Computed values

At the PET-OMAD-S (machine-learned potential) level, Al2Zr (No. 70) shows a volume of the conventional unit cell of 442.7 Å³ and a number of atoms in the cell of 24.